Simulation summary

When InGaAl2O6 (space group Cm) is calculated with MACE-MPA-0 (machine-learned potential), the unit cell volume is 223.4 Å³, the number of formula units Z is 2 and the volume per atom is 11.17 Å³.